GGA-PBE run on Er4Co2P5 in #164 finished: unit cell volume (Z = 1) = 206.6 Å³, volume per atom = 18.78 Å³
r2SCAN+rVV10 run on K2Ag2GeBr6 in #12 finished: cell volume V (22 atoms) = 685.3 Å³